Ba3Pt2 (No. 166) was studied in r2SCAN+rVV10, where its unit cell volume (hexagonal axes, Z = 3) equals 596.7 Å³.
Within EAM (force field), Co4Ag3Pd (R-3m) is found to have a unit cell volume (hexagonal axes, Z = 3) of 335.8 Å³.